Simulation summary

According to r²SCAN with HSE06 band edges, Al on Mg's site in MgBeO2 (Pna21) (in the growth that favours it most) has a defect formation energy at mid-gap of -1.28 eV. At the r²SCAN shifted to the HSE06 gap level, ordered Cd$_{0.5}$Zn$_{0.5}$O (P-4m2) shows an ordinary-ray index of refraction at a wavelength of 589 nm of 2.19 and an index of refraction along c at a wavelength of 589 nm of 2.34. At the r²SCAN+U level, LiTl$_{2}$Cr$_{3}$F$_{12}$ (C2) shows an energy above the hull (EAH) of 13 meV/atom, a crystallographic density D$_{x}$ of 4.97 g/cc and a spin-orbit-corrected formation energy per atom of -2.817 eV per atom. At the PET-MAD-S 1.6 (machine-learned potential) level, ordered In$_{0.5}$Al$_{0.5}$S (Ima2) shows a formation energy of -0.95 eV per atom. At the HSE06 hybrid DFT level, MgAl2VO6 (P1) shows a calculated minimum direct band gap of 3.15 eV. According to r2SCAN meta-GGA, ZnRhF$_{6}$(0001) surface (R-3) (terminated by a half-occupied layer of Zn over 3 F) has a specific surface energy of 0.47 J/m^2. According to r2SCAN meta-GGA, Sc$_{6}$Ge$_{2}$SbSe$_{3}$ (C2/m) has a CIELAB lightness L* of 69, a CIE a* of 3, a yellowness (b*) of 2 and a chroma C* of 3. According to r2SCAN meta-GGA, Nb$_{2}$VMo$_{3}$ (P4/mmm) has a volume-normalised absorption cross-section of a small spherical particle in water over 400–700 nm of 11 μm²/μm³ and a volume-normalised absorption cross-section of a small spherical particle in water over 700–1350 nm of 3.8 μm²/μm³. According to r2SCAN meta-GGA, Sr$_{3}$CaIr$_{2}$O$_{9}$ (P2$_{1}$/c) has a formation energy of -2.19 eV per atom. At the r²SCAN+rVV10 level, KSmSe4 (P4/nbm) shows a hole effective mass in the ab plane of 0.30 mₑ and an effective mass of holes in the c direction of 26 mₑ. According to r²SCAN+rVV10, Rb2CoPt2Se4 (C2/m) has a splitting between the top valence band and the next same-spin band of 0.11 eV. According to r2SCAN meta-GGA, Ti$_{6}$InC (R-3) has a titanium 3d density of states at the Fermi energy per eV per titanium atom of 0.82, an indium 5s density of states at the Fermi energy per eV per indium atom of 0.006, an indium 5p density of states at the Fermi energy per eV per indium atom of 0.10 and a carbon 2p density of states at the Fermi energy per eV per carbon atom of 0.10.